First-principles data

r2SCAN+rVV10 predicts that Ca5GeSe6 in C2/m has a lattice vibrational entropy at 50 K of 48 J/(mol K), a lattice vibrational entropy at 100 K of 157 J/(mol K), a lattice vibrational entropy at 200 K of 326 J/(mol K), a lattice vibrational entropy at 298 K of 438 J/(mol K), a lattice vibrational entropy at 600 K of 642 J/(mol K) and a lattice vibrational entropy at 1000 K of 794 J/(mol K).
r²SCAN predicts that GaMgCe in P-62m has a convex hull distance ΔE_hull of 0.0 meV/atom, a crystal binding energy relative to isolated atoms of 3.33 eV per atom, a N(EF) of 0.14 per eV per atom, a band value of the electronic specific heat coefficient of 1.02 mJ/(mol K²) and a crystal density of 5.24 g/cc.
r²SCAN gives B20 CoSi in P213 a lattice vibrational entropy at 50 K of 1.0 J/(mol K), a lattice vibrational entropy at 100 K of 6.8 J/(mol K), a lattice vibrational entropy at 200 K of 24.6 J/(mol K), a lattice vibrational entropy at 298 K of 40.0 J/(mol K), a lattice vibrational entropy at 600 K of 71.8 J/(mol K) and a lattice vibrational entropy at 1000 K of 96.6 J/(mol K). In the lab, it shows a standard entropy of 10.3 cal/(mol K) (single crystal, 298 K).
PBEsol+DMFT gives V2W in I4/mmm a Sommerfeld coefficient γ of 10.692 mJ/(mol K²).
r²SCAN gives stoichiometric AuSn4 a relative formation volume ΔVf/V_elements of -0.19 %, a heat of formation of -34.60 kJ/mol, an E(compound) − E(competing phases) of 15.00 kJ/mol, a modulus of elasticity in tension of 40.300 GPa, a K of 60.8 GPa and a modulus of rigidity (G) of 14.5 GPa.
r²SCAN predicts that Sc6SbAs2S3 in C2/m has a convex hull distance ΔE_hull of 44 meV/atom, a crystal binding energy relative to isolated atoms of 5.19 eV per atom, a N(EF) of 0.38 per eV per atom, a band value of the electronic specific heat coefficient of 10.8 mJ/(mol K²), a crystal density of 4.43 g/cc and a formation energy per atom including spin-orbit coupling of -1.752 eV per atom.
PBEsol+DMFT predicts that CuCr2N in Pmmn has a Sommerfeld coefficient γ of 14.120 mJ/(mol K²).
r²SCAN predicts that Zn2MnGe in P4/mmm has a convex hull distance ΔE_hull of 57 meV/atom, a crystal binding energy relative to isolated atoms of 2.55 eV per atom, a N(EF) of 0.20 per eV per atom, a band value of the electronic specific heat coefficient of 1.84 mJ/(mol K²) and a crystal density of 7.34 g/cc.
r2SCAN+rVV10 gives SbTe3 in P4/mmm a convex hull distance ΔE_hull of 124 meV/atom, a crystal binding energy relative to isolated atoms of 2.53 eV per atom, a N(EF) of 0.57 per eV per atom, a band value of the electronic specific heat coefficient of 5.36 mJ/(mol K²), a crystal density of 6.69 g/cc and a formation energy per atom including spin-orbit coupling of 0.042 eV per atom.
r2SCAN+rVV10 gives La8GeP5 in I-4 a convex hull distance ΔE_hull of 22 meV/atom, a crystal binding energy relative to isolated atoms of 5.42 eV per atom, a N(EF) of 0.95 per eV per atom, a band value of the electronic specific heat coefficient of 31.4 mJ/(mol K²) and a crystal density of 6.01 g/cc.
r²SCAN predicts that Ir4Ca3Ge13 in Pm-3n has a convex hull distance ΔE_hull of 35 meV/atom, a crystal binding energy relative to isolated atoms of 4.68 eV per atom, a N(EF) of 0.34 per eV per atom, a band value of the electronic specific heat coefficient of 16.2 mJ/(mol K²), a crystal density of 8.23 g/cc and a formation energy per atom including spin-orbit coupling of -0.411 eV per atom.
a learned potential, harmonic, on a structure that the potential relaxed and DFT didn't gives GdAlO3 in R-3c an upper-to-lower edge frequency ratio of the lowest phonon band gap (machine-learning potential, 1 if no gap) of 1, a ZPE (MLIP) of 73.4 meV/atom and a vibrational entropy at 298 K by a learned potential of 88.5 J/(mol K).
r²SCAN gives Pt2Mg13 in P-1 a convex hull distance ΔE_hull of 42 meV/atom, a crystal binding energy relative to isolated atoms of 2.53 eV per atom, a N(EF) of 0.34 per eV per atom, a band value of the electronic specific heat coefficient of 12.2 mJ/(mol K²), a crystal density of 3.70 g/cc and a formation energy per atom including spin-orbit coupling of -0.280 eV per atom.
r2SCAN+rVV10 predicts that AgInTe2 in P-4m2 has a heat capacity Cv at 50 K of 52.8 J/(mol K), a heat capacity Cv at 100 K of 81.2 J/(mol K), a heat capacity Cv at 200 K of 94.4 J/(mol K), a heat capacity Cv at 298 K of 97.2 J/(mol K), a heat capacity Cv at 600 K of 99.2 J/(mol K) and a heat capacity Cv at 1000 K of 99.6 J/(mol K).
PBEsol+DMFT gives ordered VHfS2.5Se1.5 in Pm a Sommerfeld coefficient γ of 22.002 mJ/(mol K²).
PBEsol+DMFT gives PtRhScLi in F-43m (same cell size and shape as MgScRhPt) a Sommerfeld coefficient γ of 3.220 mJ/(mol K²).